Computed values

According to PET-OMat-S (machine-learned potential), ordered Mg$_{0.2}$Cd$_{0.8}$Te in I-4m2 has a unit cell volume of 719.6 Å³ and a number of atoms in the cell of 20.